DFT results

compound & method & result \\
\hline
orthorhombic SnS(100)/trigonal ThCu2P2(0001) interface & r²SCAN+rVV10 with HSE06 band edges & valence band offset (SnS relative to ThCu2P2) -0.536 eV; conduction band offset (SnS relative to ThCu2P2) 0.344 eV \\
cubic Lu2Ti2O7(100) with an orthorhombic TiSi(210) overlayer & r²SCAN+rVV10 & shortest nearest-neighbour distance across the interface 1.87 angstrom; dipole-induced potential shift at the interface -0.819 eV \\